{"compound": "YAuOSe", "space_group": "#67", "method": "r2SCAN meta-GGA", "density of states effective mass for electrons [mₑ]": 1.3, "300 K effective density of conduction-band states NC [cm^-3]": 3.8e+19, "splitting between the lowest and second-lowest conduction bands [eV]": 0.72, "effective hole mass [mₑ]": 0.35, "hole density-of-states effective mass [mₑ]": 1.7, "effective density of states for holes at T = 300 K [cm^-3]": 5.6e+19}
{"compound": "K2CaZnAs2", "space_group": "Ibam", "method": "r2SCAN+rVV10", "density of states effective mass for electrons [mₑ]": 0.21, "300 K effective density of conduction-band states NC [cm^-3]": 2.5e+18, "splitting between the lowest and second-lowest conduction bands [eV]": 0.44, "effective hole mass [mₑ]": 1.1, "hole density-of-states effective mass [mₑ]": 2.2, "effective density of states for holes at T = 300 K [cm^-3]": 8e+19}